When CsTaS3 (P63/mmc) is calculated with r²SCAN, the density is 4.82 g/cm³, the energy above competing phases is 48 meV/atom, the cohesive energy is 4.83 eV/atom and the states at Fermi level is 0.26 per eV per atom.

We ran r2SCAN+D4 on rhombohedral P8S19 (R3) and found that its volume is 29.7 Å³/atom.

When Na7CdBC57 (P1) is calculated with r2SCAN, from the optical spectrum, the plasma energy of the free electrons is 2.96 eV.

When tetragonal ordered Hf0.25Ti0.75N (P4/mmm) is calculated with r²SCAN, the computed band gap is 0.00 eV.